Calculated properties

Q: What does DFT (r2SCAN) give for Y3AlO6 [Cmc21] (at a temperature of 300 K)?
A: The cubic anharmonicity of the forces at classical thermal amplitudes as a percentage of the harmonic term is 15, the % of heat-carrying phonon scattering from 4ph processes is 5 and the tunnelling contribution as a percentage of thermal conductivity is 8.

Q: What does DFT (r2SCAN) give for TaPtAl [F-43m] (at 300 K)?
A: The cubic anharmonicity of the forces at classical thermal amplitudes as a percentage of the harmonic term is 12, the % of heat-carrying phonon scattering from 4ph processes is 6 and the tunnelling contribution as a percentage of thermal conductivity is 0.00.